Mg3ZnO4 (Pm-3m), Zn on Mg's site, in the growth that favours it most by r2SCAN with HSE06 band edges => defect formation energy of the 0 charge state for EF at the valence band edge 0.29 eV
TiGeO4 (P2_1/c), V_Ge defect, in the growth that favours it most by r2SCAN with HSE06 band edges (remark: further charges may be stable) => defect formation energy of the +2 charge state for EF at the valence band edge 5.90 eV, defect formation energy of the +1 charge state for EF at the valence band edge 5.54 eV, defect formation energy of the 0 charge state for EF at the valence band edge 6.53 eV, defect formation energy of the -1 charge state for EF at the valence band edge 7.48 eV, defect formation energy of the -2 charge state for EF at the valence band edge 8.83 eV, defect formation energy of the -4 charge state for EF at the valence band edge 10.37 eV
fluoroperovskite cesium calcium fluoride, Er_Ca defect, in the growth that favours it most by r2SCAN with HSE06 band edges (remark: further charges may be stable) => defect formation energy of the +1 charge state for EF at the valence band edge -7.22 eV, defect formation energy of the -1 charge state for EF at the valence band edge 10.65 eV
half-Heusler BiPdDy, V_Pd defect, in the growth that favours it most by r2SCAN with HSE06 band edges => defect formation energy of the 0 charge state for EF at the valence band edge 0.47 eV
SnHgCu2Se3S (Cm), V_Hg defect, in the growth that favours it most by r2SCAN with HSE06 band edges (remark: further charges may be stable) => defect formation energy of the 0 charge state for EF at the valence band edge 1.55 eV, defect formation energy of the -2 charge state for EF at the valence band edge 1.84 eV
AgZnPS4 (Pna21), Li on Zn's site, in the growth that favours it most by r2SCAN with HSE06 band edges (remark: further charges may be stable) => defect formation energy of the -1 charge state for EF at the valence band edge 1.36 eV
chalcopyrite AlInAs2 (I-42d), Al_In defect, in the growth that favours it most by r2SCAN+rVV10 with HSE06 band edges => defect formation energy of the 0 charge state for EF at the valence band edge 0.08 eV
BaLa2PtO5 (barium lanthanum platinum oxide) (P4/mbm), V_O defect, site 2b at 0 0 0.5, in the growth that favours it most by r2SCAN with HSE06 band edges (remark: further charges may be stable) => defect formation energy of the +2 charge state for EF at the valence band edge -1.20 eV, defect formation energy of the +1 charge state for EF at the valence band edge 1.17 eV, defect formation energy of the 0 charge state for EF at the valence band edge 1.94 eV
alpha-Bi2O5Se, F_O defect, site 4a at 0 0 0.25, in the growth that favours it most by r2SCAN+rVV10 with HSE06 band edges (remark: further charges may be stable) => defect formation energy of the +1 charge state for EF at the valence band edge -1.86 eV
AgIn(SO4)2 (C2/m), Ag vacancy, in the growth that favours it most by r2SCAN with HSE06 band edges (remark: further charges may be stable) => defect formation energy of the 0 charge state for EF at the valence band edge 0.75 eV, defect formation energy of the -1 charge state for EF at the valence band edge 2.07 eV
stannite ZnCu2SiTe4 (I-42m), Si_Zn defect, in the growth that favours it most by r2SCAN+rVV10 with HSE06 band edges => defect formation energy of the +2 charge state for EF at the valence band edge 0.86 eV, defect formation energy of the +1 charge state for EF at the valence band edge 1.09 eV, defect formation energy of the 0 charge state for EF at the valence band edge 1.49 eV, defect formation energy of the -1 charge state for EF at the valence band edge 2.59 eV, defect formation energy of the -2 charge state for EF at the valence band edge 4.16 eV
thallium bismuth telluride (R-3m), Bi_i defect, in the growth that favours it most by r2SCAN+rVV10 with HSE06 band edges (remark: further charges may be stable) => defect formation energy of the +3 charge state for EF at the valence band edge 0.99 eV, defect formation energy of the +2 charge state for EF at the valence band edge 1.30 eV, defect formation energy of the +1 charge state for EF at the valence band edge 1.66 eV, defect formation energy of the -1 charge state for EF at the valence band edge 2.61 eV